Calculated properties

crystal, space group, theory, remark, result
Al4GaN12P7, P3m1, PBEsol, -, unit cell volume 259.0 Å³; number of formula units Z 1; volume per atom 10.79 Å³
PtNiAl2, Pmn21, PBE, -, unit cell volume (8 atoms) 112.4 Å³; volume per atom 14.04 Å³
TlAlF4, C2/c, LDA, -, unit cell volume 306.5 Å³; number of formula units Z 4; volume per atom 12.77 Å³
TiTaC2, R-3m, PBEsol, -, "unit cell volume (hexagonal axes, Z = 3) 125.7 Å³; volume per atom 10.48 Å³"
Eu2O6S, C2/c, r2SCAN, -, unit cell volume (Z = 4) 447.8 Å³; volume per atom 12.44 Å³
AlCsFO4P, P2_13, HSEsol, -, unit cell volume 589.8 Å³; number of formula units Z 4
AlY2Zn, Amm2, PBEsol, -, unit cell volume (8 atoms) 185.4 Å³
MoMn3Te8, R-3m, rev-vdW-DF2, -, unit cell volume (hexagonal axes) 922.0 Å³; number of formula units Z 3
B2 MgAu, Pm-3m, SevenNet-l3i5 (machine-learned potential), -, unit cell volume (Z = 1) 36.21 Å³
FeIn4Sc2Sn2, I4/mmm, PBEsol, -, unit cell volume 391.6 Å³; number of atoms in the cell 18
InGaSe2, R3m, PET-OMat-S+D3(BJ) (machine-learned potential), -, unit cell volume (hexagonal axes) 321.6 Å³; number of atoms in the cell 12
AsClMgZn, P3m1, rev-vdW-DF2, doubtful: the cell's symmetry or starting geometry may have kept it from a lower structure, unit cell volume (Z = 1) 106.2 Å³
NiO12P3V2, P-1, r2SCAN+U, -, unit cell volume (36 atoms) 425.2 Å³
Cu2RbSe4Ta, Ama2, r2SCAN, -, unit cell volume (32 atoms) 864.0 Å³
AgBr6CsPb2, P4/mmm, PET-OMAD-S (machine-learned potential), -, unit cell volume 387.5 Å³; number of formula units Z 1
ScZn2Al2, I4/mmm, r2SCAN, -, unit cell volume (Z = 2) 170.4 Å³
ordered Ba0.5Sr0.5Au2O4, I-4, r2SCAN, -, unit cell volume 411.6 Å³; number of atoms in the cell 28
CaFeO4, I4_1/a, PBEsol, -, unit cell volume 289.4 Å³; number of atoms in the cell 24
N3TiZr2, I4/mmm, r2SCAN, -, unit cell volume 136.1 Å³; number of atoms in the cell 12; volume per atom 11.34 Å³
alpha-O8P2Sr3, -, HSE06, -, unit cell volume (hexagonal axes) 502.3 Å³; number of atoms in the cell 39
RbSbSe3, C2/m, optB86b-vdW, -, unit cell volume 731.4 Å³; number of atoms in the cell 20
Ba2IrNbO6, Fm-3m, HSE06, -, unit cell volume 529.3 Å³; number of formula units Z 4
O5TiY2, C2/c, r2SCAN+rVV10, -, unit cell volume 411.5 Å³; number of atoms in the cell 32
NaNbO3, R3m, PET-OMat-S (machine-learned potential), -, "unit cell volume (hexagonal axes, Z = 3) 196.2 Å³"
AlSi7, I-42m, PBE, -, unit cell volume (16 atoms) 338.9 Å³
Cu4In, P-6m2, PBE, -, unit cell volume 144.3 Å³; number of atoms in the cell 10; volume per atom 14.43 Å³
Mg8Mo16O55Te, P1, HSE06, -, unit cell volume 1310 Å³; number of formula units Z 1
TiGe2, P6222, PBEsol, -, unit cell volume 139.3 Å³; number of formula units Z 3
chalcopyrite CuGaSe2, I-42d, PET-MAD-S 1.6+D3(BJ) (machine-learned potential), -, unit cell volume 343.8 Å³; number of atoms in the cell 16
Cs4Ge3PbSb4, Cm, r2SCAN, -, unit cell volume 921.8 Å³; number of formula units Z 2
Ba2SrAlO, P4/mmm, PBEsol, -, unit cell volume 148.4 Å³; number of formula units Z 1
BP, P-6m2, PBE, -, unit cell volume 20.80 Å³; number of formula units Z 1; volume per atom 10.40 Å³